First-principles data

B on Ge's site next to interstitial H in zinc-blende SiGe (F-43m) (an ordered alloy) was studied in HSE (remark: shallow levels aren't counted), where its q<sub>max</sub> (most positive stable charge) equals 0 e and its lower limit of the stable charge-state range equals -2 e.